Simulation summary

r²SCAN predicts that ilmenite magnesium titanium trioxide has a cell volume (hexagonal axes, Z = 6) of 306.0 Å³.
PET-MAD-S 1.6 (machine-learned potential) predicts that Au2Ba2Sn (C2/m) has a cell volume of 303.8 Å³ and a number of atoms in the cell of 10.